First-principles data

Formula  Space group  System  Functional  Remark  Result
bixbyite diindium trioxide  No. 206  Mo replacing In complexed with an In monovacancy  hybrid DFT (HSE06)  shallow levels aren't counted  most negative thermodynamically stable charge state 0 e
Zr3Pd2Zn  P4mm  -  DFT (r2SCAN)  -  number of electrons outside the atoms per formula unit 0.24